Calculated properties

Formula & Space group & Theory & Result \\
\hline
KIr$_{2}$O$_{6}$ & P$\bar{3}$1m & r2SCAN & DOS at E$_{F}$ with SOC 0.19 per eV per atom; atomization energy per atom with SOC 4.43 eV/atom \\
SrPdPt2Ga2 & P-3m1 & r2SCAN & DOS at E$_{F}$ with SOC 0.38 per eV per atom \\
Hf$_{2}$ZrNi$_{4}$Ge$_{2}$Si$_{2}$ & Immm & r2SCAN & DOS at E$_{F}$ with SOC 0.18 per eV per atom \\
Sr$_{3}$Ni$_{2}$Cu$_{2}$Sb$_{4}$ & P$\bar{3}$m1 & r2SCAN+rVV10 & DOS at E$_{F}$ with SOC 0.49 per eV per atom \\